| formula | symmetry | case | functional | remark | result |
|---|---|---|---|---|---|
| hafnium vanadium oxide HfV₃O₉ | Cc, No. 9 | - | r2SCAN+U | - | modulus of rigidity 25.5 GPa; modulus of elasticity in tension 62.1 GPa; Poisson's ratio (μ) 0.22; D_calc 3.61 g/cm3; bulk modulus of elasticity 35.5 GPa; universal anisotropy 0.79 |
| Cu₂MgSiS₄ | I-42m, No. 121 | - | DFT-r2SCAN | - | copper 3d occupation number per atom 9.8; barycentre of the filled part of the Cu 3d band referenced to the valence band edge E_v -1.67 eV; silicon 3p occupation number per atom 2.2; sulfur 3p occupation number per atom 4.9; barycentre of the filled part of the S 3p band referenced to the valence band edge E_v -4.13 eV |
| FeB-type ZrGe(001)/α-Ta(110) junction | - | - | r2SCAN+rVV10 | - | work of separation 3.73 J/m²; shortest interatomic distance across the interface 2.62 Å; contact potential difference Φ(ZrGe) − Φ(Ta) -1.19 eV |
| Zr₃PtNiMnAl₃ | P-6, No. 174 | - | DFT-r2SCAN | doubtful | electronic DOS in a window of about ±0.2 eV centered on the Fermi energy 0.604 states/eV per atom |
| octalithium plumbate (Li₈PbO₆) | R-3, No. 148 | - | DFT-r2SCAN | - | single-axis rms displacement u_rms (Li, 0 K) 0.083 Å; single-axis rms displacement u_rms (Pb, 0 K) 0.028 Å; single-axis rms displacement u_rms (O, 0 K) 0.058 Å |
| Sc-Zn-Ga compound ScZn₂Ga | P4/mmm, No. 123 | - | DFT-r2SCAN | - | modulus of rigidity 49.5 GPa; modulus of elasticity in tension 125 GPa; Poisson's ratio (μ) 0.26; D_calc 6.20 g/cm3; bulk modulus of elasticity 87.1 GPa; universal anisotropy 1.1 |
| zeta-dimanganese nitride | Pbcn, No. 60 | neutral Mn monovacancy (V_Mn), at the Mn-rich extreme | DFT-r2SCAN | - | unrelaxed formation energy E_f 1.59 eV; ΔM_tot 4.2 Bohr magnetons |
| CsInWO₄BrCl | P-1, No. 2 | - | DFT-HSE06 | - | average volume per atom 24.5 Å3/atom |